Within DFT-HSE06, LiZn<sub>2</sub>GaO<sub>4</sub> (I-4) is found to have a calculated least direct gap of 3.65 eV.